Simulation summary

formula  space group  method  result
AuAgSb  F$\bar{4}$3m  PET-MAD-S 1.6 (machine-learned potential)  cell volume 270.0 Å³; number of formula units Z 4
Ba2Au2Sn  Immm  DFT (r2SCAN)  cell volume (10 atoms) 305.1 Å³
cubic HgTe  F$\bar{4}$3m  r²SCAN-L  cell volume 291.4 Å³; number of atoms in the cell 8; volume per atom 36.43 Å³
Ti3NbB4  Pm  DFT (PBE)  cell volume 86.95 Å³; number of atoms in the cell 8
rhombohedral Sb  R-3m  DFT (r2SCAN)  cell volume (hexagonal axes, 6 atoms) 189.7 Å³
TiRuTe  F$\bar{4}$3m  DFT (r2SCAN)  cell volume 227.6 Å³; number of formula units Z 4
Hf$_5$Fe$_4$Ga  P4/mmm  DFT (PBEsol)  cell volume 154.9 Å³; number of formula units Z 1
Ag$_3$AuS$_2$  R32  DFT (PBEsol)  cell volume (hexagonal axes, 18 atoms) 409.5 Å³
SrAl$_4$S$_7$  Pmn2$_1$  DFT (r2SCAN)  cell volume (Z = 2) 555.6 Å³; volume per atom 23.15 Å³
Nb$_2$Ni$_9$Zn  P4/mmm  DFT (r2SCAN)  cell volume 140.2 Å³; number of atoms in the cell 12
Cd$_4$Zn$_2$STe$_5$  P3m1  hybrid DFT (HSE06)  cell volume 378.9 Å³; number of formula units Z 1
HfTiAsSb  P6$_3$mc  PET-MAD-S 1.6 (machine-learned potential)  cell volume 168.6 Å³; number of atoms in the cell 8